Q: What does DFT-r2SCAN give for TaRu5Si4 (#166)?
A: The cell volume V (hexagonal axes) is 393.3 Å³ and the number of atoms in the cell is 30.

Q: What does DFT-r2SCAN give for TiV2O4 (Fd-3m)?
A: The cell volume V (56 atoms) is 607.6 Å³.

Q: What does DFT-HSE06 give for SbAlO2S (#99)?
A: The cell volume V is 72.88 Å³ and the number of atoms in the cell is 5.

Q: What does DFT-PBE give for K3VS4 (#217)?
A: The cell volume V is 464.0 Å³ and the number of atoms in the cell is 16.

Task: estimate the PET-MAD-S 1.6 (machine-learned potential) result for Ru2CuZn (#99).
Answer: cell volume V 52.26 Å³, number of formula units Z 1 and volume per atom 13.07 Å³

Task: estimate the DFT-PBE result for KBiS2 (#123).
Answer: cell volume V (Z = 1) 106.9 Å³

Q: What does DFT-r2SCAN give for Cs2KPaF8 (I-4m2)?
A: The cell volume V is 497.5 Å³ and the number of formula units Z is 2.

Task: estimate the rVV10 result for In2PbGeTe2 (#8).
Answer: cell volume V (Z = 2) 435.3 Å³